DFT results

[TM] La2CN2O2 (P-3m1) (remark: doubtful): effective mass of electrons = 1.30 m_e
[r²SCAN+U] Cr2Mn3Ge3O12 (Ia-3d): effective mass of electrons = 0.37 m_e
[HSE06] brezinaite (Cr3S4) (C2/m): effective mass of electrons = 1.10 m_e
[r²SCAN, over all directions] Ge2Si2IBr (P2/m): effective mass of electrons = 0.16 m_e
[r²SCAN] WLa2SrO7 (P2_1/c): effective mass of electrons = 3.60 m_e
[r²SCAN] PbCaGeO5 (C2/c): effective mass of electrons = 0.40 m_e
[PBEsol] Na2RbAsO4 (I222): effective mass of electrons = 0.43 m_e
[r²SCAN+rVV10] AcSm2Cs3Se6 (C2/m): effective mass of electrons = 0.51 m_e
[r²SCAN] Sn3Br4I2 (P-3m1), biaxial ε_∥ = +2%, (0001) plane (remark: doubtful: the result may have an error that comes from the set-up or the analysis): effective mass of electrons = 0.60 m_e
[r²SCAN+rVV10] ZrSe2S (P2_1/m): effective mass of electrons = 0.44 m_e
[r²SCAN] TcRb5O4F2 (Amm2): effective mass of electrons = 0.72 m_e
[r²SCAN+U] VTaO4 (C2/m): effective mass of electrons = 7.50 m_e